First-principles data

Formula & Space group & Method & Cr–O nearest-neighbor distance [Å] & Zn–O nearest-neighbor distance [Å] & Hg–O nearest-neighbor distance [Å] \\
\hline
HgZnCr2O8 & P-3m1, no. 164 & r²SCAN & 1.58 & 2.06 & 2.39 \\